CuGa3P2Se2 in P-4m2, No. 115 | r2SCAN+rVV10 | hole effective mass mh* harmonically averaged over directions 0.314 m₀
CuMnO3 in P-1, at 300 K | r2SCAN+U | 50% quantile of the κL-weighted phonon frequency distribution for a 100 nm grain size 111 cm⁻¹ | 90% quantile of the κL-weighted phonon frequency distribution for a 100 nm grain size 275 cm⁻¹
CaB2TeO6 in R-3, No. 148 | r2SCAN shifted to the HSE06 gap | static refractive index n(0) 2.02 | ε∞ 4.07 | index of refraction at 589 nm 2.09 | long-wavelength refractive-index anisotropy 0.125 | double refraction for 589 nm light 0.152 | Abbe number 20
NbVPd4 in C2/m, No. 12 | r2SCAN meta-GGA | elastic stiffness constant C46 -27.8 GPa
AuGeS in Pmn21 | r2SCAN meta-GGA | elastic stiffness constant C44 24.1 GPa | elastic stiffness constant C55 21.6 GPa | elastic stiffness constant C66 12.3 GPa
Sc4As4S3 in P-3m1 | r2SCAN meta-GGA | magnetic moment 0.00 μB per atom
TmCuAs2 in P4/nmm, No. 129 | r2SCAN meta-GGA | resistivity–mean free path product along the worst axis 267 ×10⁻¹⁶ Ω m²
tetragonal NbP (001) on tetragonal AlGaAs2 (100) [zincblende (110)] | r2SCAN+rVV10 | shortest interatomic distance across the interface 2.59 Å
Mg5Ni9P7 in P-6, No. 174 | r2SCAN meta-GGA | N(EF) 0.48 per eV per atom
MgCd3O4 in Pmmm, No. 47, aluminum atom occupying a magnesium lattice site (Al_Mg), Δμ at the growth limit of lowest defect ΔHf | r2SCAN with HSE06 band edges (remark: further charges may be stable) | defect formation enthalpy with the Fermi energy at midgap -0.63 eV
SrGaSbO in P63mc, No. 186, (10-11) surface, outermost layer O, subsurface Sr and, on the other side, outermost layer Ga, subsurface Sb | r2SCAN meta-GGA | γ_avg 0.73 J m⁻² | mean tensile surface stress τ (in-plane average) -0.4 N/m
Ca2BiSbO6 in R-3, No. 148 | r2SCAN meta-GGA | energy above the convex hull 56 meV/atom | E_coh 4.82 eV/atom | calculated density 5.98 g/cc | formation energy with SOC -2.164 eV/atom
YInCl4 in C2/c | r2SCAN+rVV10 | energy offset between the first and second valence bands 0.50 eV
Mg2Zr5O12 in P1, No. 1 | r2SCAN meta-GGA | magnetic moment 0.00 μB per atom
Li4GaF7 in F-43m, No. 216 | r2SCAN+rVV10 | magnetic moment 0.00 μB per atom
Bi3O4Cl in C2/c, No. 15, geometry: r2SCAN | HSE06 hybrid DFT | computed direct band gap 3.63 eV
Ni7Rh3 in C2/m, No. 12 | r2SCAN meta-GGA | elastic stiffness constant C46 1.0 GPa
K4Ge(P2S6)2 in C2/c, No. 15, after r2SCAN+rVV10 structural relaxation | G0W0 and the Bethe-Salpeter equation, for the lowest exciton, which may be dark or indirect | computed optical (excitonic) gap 3.16 eV [experimental value: K4Ge(P2S6)2 (monoclinic): band gap = 3.0 eV (single crystal)]
Sc11Co4Al9 in Cmmm | r2SCAN meta-GGA | plasma energy 2.36 eV | Fermi velocity vF (rms) 2.91 ×10⁵ m/s | resistivity–mean free path product (ρλ) 29.9 ×10⁻¹⁶ Ω m² | ωp,min 1.02 eV | ħω_p (max) 3.48 eV | ρλ product along the best axis 15.6 ×10⁻¹⁶ Ω m²
Zn4SSe2Te in I-42m, No. 121, -3% [001] uniaxial strain | DFT (PBEsol) | average volume per atom 22.6 A^3/atom
Mg3Sc2 in R-3m, No. 166 | r2SCAN meta-GGA | wavenumber of the lowest-lying optical phonon at the Brillouin zone centre (negative if imaginary) 62.61 cm⁻¹
TiNbNi in Fddd | r2SCAN meta-GGA | resistivity–mean free path product along the worst axis 20.9 ×10⁻¹⁶ Ω m² | spin polarization of the current -12 %
HfTiAu6 in Pmm2, No. 25 | r2SCAN+SOC | m_orb(Hf) for M ∥ c -0.002 Bohr magnetons | m_orb(Ti) for M ∥ c -0.001 Bohr magnetons
V5MoFe4 in P4/mmm, No. 123 | DFT (PBEsol) | bulk modulus 234 GPa
SrMnInBr5 in C2/c, No. 15 | HSE06 hybrid DFT | magnitude of the largest Mn magnetic moment within atomic spheres 4.44 Bohr magnetons
AlRhO2 in P63/mmc, No. 194 | r2SCAN meta-GGA | plasma energy 5.60 eV | Fermi velocity vF (rms) 5.02 ×10⁵ m/s | resistivity–mean free path product (ρλ) 10.2 ×10⁻¹⁶ Ω m² | ωp,min 1.09 eV | ħω_p (max) 6.82 eV | ρλ product along the best axis 7.08 ×10⁻¹⁶ Ω m²
P63/mmc La(0001) on Pmmn Ag3Sn(001) | r2SCAN+rVV10 | work of separation 2.15 J m⁻² | shortest interatomic distance across the interface 3.01 Å | work function of the film minus that of the substrate -1.02 eV
Mn5CoSi6 in Immm, No. 71 | PBEsol+DMFT (remark: not the ground state) | largest persistent d-electron local moment in the paramagnet 1.184 Bohr magnetons | maximum short-time (τ = 0) d-shell moment 2.169 Bohr magnetons | ratio of the quasiparticle effective mass to the band mass 2.611
Cd2Ge2As3P in C2, No. 5, lutetium atom occupying a cadmium lattice site (Lu_Cd) | a hydrogen-like model (on r2SCAN+rVV10's band mass) (remark: a hydrogen-like estimate) | EC − ED (HSE06) 0.00 eV | depth of the deepest CTL from the closest band edge (HSE06 hybrid functional) 0.00 eV
Ni3Pd5Se2 in P1 | r2SCAN meta-GGA | calculated density 10.11 g/cc | energy relative to competing phases 117 meV/atom | E_coh 4.01 eV/atom | density of states at the Fermi energy 0.77 per eV per atom
FeGeOS in Pca21, No. 29 | r2SCAN meta-GGA | magnetic moment on the sulfur atom 0.00 Bohr magnetons
Sr2Pt3O8 in C2/m, No. 12 | r2SCAN+SOC (remark: The undoped crystal's own electrons and holes change the coefficient by 10 μV/K or more up to 10¹⁸ per cm³ at 900 K, and the second set's often at heavier doping and lower temperature too. Those values hang on the gap, and on giving electrons and holes the same relaxation time. r2SCAN usually makes a gap too narrow. HSE06 gives these bands a gap of 2.90 eV) | carrier concentration n = p in the undoped material at 900 K 9.5e+16 cm⁻³